DFT results

Compound; Space group; Theory; Result
NpRhKSe3; No. 11; r2SCAN+rVV10; "nearest-neighbour Rh–Se distance 2.45 Å; nearest-neighbour Np–Se distance 2.84 Å; nearest-neighbour K–Se distance 3.28 Å"
CuBaAsF; No. 129; r2SCAN; "Ba-site Vzz -1.56 ×10²¹ V/m²; Ba quadrupolar asymmetry parameter ηQ 0.00; absolute value of the nuclear quadrupole coupling constant of barium 8.93 MHz; highest ν_NQR(Ba) 4.46 MHz; Cu-site Vzz -0.24 ×10²¹ V/m²; Cu quadrupolar asymmetry parameter ηQ 0.00"